Simulation summary

crystal	symmetry	functional	incompressibility [GPa]
Hf6ZnBi2	P-62m	r2SCAN	115
BiSn4PTe4	R3m	r2SCAN	32
ordered In0.2Al0.8As	No. 82	r²SCAN+rVV10	74
SrCa(O2)2	C2/m	r2SCAN	79
Li2CeP2	P-3m1	r2SCAN	58
Co5Ga	No. 12	r2SCAN	189
Ba2Zr3S8	No. 12	r²SCAN+rVV10	53
TiNi4P2	No. 136	r2SCAN	208